Calculations on Ag2 Au4 In1 in Cm, no. 8 with HISS yield a volume of the unit cell of 251.7 Å³, a number of formula units Z of 2 and a volume per atom of 17.98 Å³.